First-principles data

We ran r2SCAN meta-GGA on SrPdSb (P-6m2) and found that its volume of the conventional unit cell (Z = 1) is 81.29 Å³.